Calculated properties

| Crystal | Symmetry | Method | Mean linear thermal expansivity at room temperature calculated with the PBEsol functional [10⁻⁶/K] | Average linear thermal expansion coefficient from 300 to 1000 K calculated with PBEsol [10⁻⁶/K] | Average Grüneisen parameter at room temperature (PBEsol) | (∂P/∂T)_V at room temperature from PBEsol [MPa/K] |
|---|---|---|---|---|---|---|
| intermetallic Pa2Os3Al9 | #63 | PBEsol, quasi-harmonic to first order | 8.1 | 8.9 | 1.65 | 3.71 |